First-principles data

According to DFT-PBEsol, SnGeSi3 (C2/m) has a unit cell volume of 461.7 Å³ and a number of formula units Z of 4.

According to r2SCAN+rVV10, CuPt-ordered Ga0.5Al0.5As (R3m, #160) has a unit cell volume (hexagonal axes) of 271.6 Å³ and a number of atoms in the cell of 12.

According to DFT-PBEsol, Rb8Pt2AsP3 (Cm, #8) has a unit cell volume of 1041 Å³, a number of atoms in the cell of 28 and a volume per atom of 37.20 Å³.

According to CHGNet 0.3.0 (machine-learned potential), RuCo4Ni (Amm2, #38) has a unit cell volume of 136.6 Å³ and a number of formula units Z of 2.

At the DFT (r2SCAN) level, Ti4WCu3 (P4/mmm) shows a unit cell volume of 118.6 Å³ and a number of atoms in the cell of 8.

At the DFT (r2SCAN) level, ScVBO4 (Pnma, #62) shows a unit cell volume (28 atoms) of 279.2 Å³ and a volume per atom of 9.970 Å³.

At the RPBE level, CsCl-type RbI (Pm-3m) shows a unit cell volume (Z = 1) of 101.4 Å³.

At the DFT-PBEsol level, Hf3ZrN4 (C2/m) shows a unit cell volume of 183.1 Å³ and a number of atoms in the cell of 16.

According to WC, corundum-type Ti2O3 (R-3c, #167) has a unit cell volume (hexagonal axes) of 306.9 Å³ and a number of atoms in the cell of 30.

According to DFT (r2SCAN), TiCo3 (Fm-3m, #225) has a unit cell volume (16 atoms) of 193.4 Å³.

At the MACE-MPA-0 (machine-learned potential) level, Y2Sc2InN5 (C2) shows a unit cell volume of 524.1 Å³ and a number of atoms in the cell of 40.

At the MACE-MPA-0+D3(BJ) (machine-learned potential) level, LaYO3 (P3m1, #156) shows a unit cell volume of 74.66 Å³, a number of atoms in the cell of 5 and a volume per atom of 14.93 Å³.

At the EAM (force field) level, Ni2Cu5 (C2/m) shows a unit cell volume of 163.7 Å³, a number of atoms in the cell of 14 and a volume per atom of 11.69 Å³.

According to WC, AgInSn (F-43m, #216) has a unit cell volume of 295.1 Å³ and a number of formula units Z of 4.

At the DFT-PBEsol level, A15 V3Ge shows a unit cell volume of 104.1 Å³ and a number of atoms in the cell of 8.

At the DFT (LDA) level, SrGeN (P4/nmm, #129) shows a unit cell volume of 105.5 Å³, a number of atoms in the cell of 6 and a volume per atom of 17.58 Å³.

According to N12, Zn2Sn2As3P (C2, #5) has a unit cell volume of 388.1 Å³ and a number of formula units Z of 2.

According to r2SCAN+rVV10, LaMgInSe3 (Cmcm) has a unit cell volume of 708.7 Å³ and a number of formula units Z of 4.

At the DFT-PBEsol level, Ga2Al2Sb3As (Pmm2, #25) shows a unit cell volume of 218.9 Å³ and a number of atoms in the cell of 8.

According to DFT (r2SCAN), Li3MoBr6 (P-62m, #189) has a unit cell volume of 486.6 Å³ and a number of formula units Z of 2.

According to SevenNet-l3i5 (machine-learned potential), La5ScO9 (P3m1, #156) has a unit cell volume (15 atoms) of 236.4 Å³.

At the DFT (LDA) level, Cu2SiS3 (Imm2, #44) shows a unit cell volume (Z = 2) of 200.3 Å³.

At the SevenNet-l3i5 (machine-learned potential) level, Sr2YNbO6 (P4/mmm, #123) shows a unit cell volume (Z = 1) of 151.6 Å³.

According to DFT-PBEsol, Ca3NiReSe7 (I4mm, #107) has a unit cell volume (Z = 2) of 545.7 Å³.

According to DFT (LDA), wurtzite CdS (P63mc) has a unit cell volume (Z = 2) of 97.72 Å³.

According to PET-OMat-S (machine-learned potential), TiNbCN (I-4m2, #119) has a unit cell volume of 170.7 Å³, a number of atoms in the cell of 16 and a volume per atom of 10.67 Å³.

According to MACE-MPA-0 (machine-learned potential), Be2Cd3Se5 (R3m) has a unit cell volume (hexagonal axes) of 736.3 Å³ and a number of formula units Z of 3.

According to PBE+D3(BJ), Sb (Im-3m) has a unit cell volume (2 atoms) of 51.66 Å³ and a volume per atom of 25.83 Å³.

At the r2SCAN+rVV10 level, RbY3Te5 (C2/m, #12) shows a unit cell volume of 1327 Å³ and a number of formula units Z of 4.

At the DFT (r2SCAN) level, Nb3W5 (Pmm2, #25) shows a unit cell volume of 134.9 Å³ and a number of formula units Z of 1.

At the DFT-PBEsol level, Cu4GaTe5 (R3m) shows a unit cell volume (hexagonal axes, Z = 3) of 756.4 Å³.

At the DFT (r2SCAN) level, TiAuIn2 (P4/mmm, #123) shows a unit cell volume (4 atoms) of 76.53 Å³ and a volume per atom of 19.13 Å³.